At the r2SCAN level, Sr₃Ga₃Ge₂NbO₁₄ (P321, No. 150) shows a Sr root mean square displacement (1D RMSD) at 298 K of 0.088 Å, a Ga root mean square displacement (1D RMSD) at 298 K of 0.076 Å, a Ge root mean square displacement (1D RMSD) at 298 K of 0.074 Å, a Nb root mean square displacement (1D RMSD) at 298 K of 0.072 Å and an O root mean square displacement (1D RMSD) at 298 K of 0.098 Å.
At the r2SCAN level, luzonite-type In₀.₂₅Ga₀.₇₅P shows an In root mean square displacement (1D RMSD) at 298 K of 0.088 Å, a Ga root mean square displacement (1D RMSD) at 298 K of 0.086 Å and a P root mean square displacement (1D RMSD) at 298 K of 0.081 Å.
At the r2SCAN level, Ba4MnGa2S6F4 (Cmce) shows a Ba root mean square displacement (1D RMSD) at 298 K of 0.098 Å, a Mn root mean square displacement (1D RMSD) at 298 K of 0.116 Å, a Ga root mean square displacement (1D RMSD) at 298 K of 0.094 Å, a S root mean square displacement (1D RMSD) at 298 K of 0.106 Å and a F root mean square displacement (1D RMSD) at 298 K of 0.113 Å.
At the r2SCAN level, InCu₄Mg (F-43m, No. 216) shows a Mg root mean square displacement (1D RMSD) at 298 K of 0.101 Å, a Cu root mean square displacement (1D RMSD) at 298 K of 0.091 Å and an In root mean square displacement (1D RMSD) at 298 K of 0.091 Å.